Within r²SCAN, the (11-21) surface of CaCdSn in P-62m (ending in CdSn over Ca) is found to have a vacuum work function of 3.61 eV.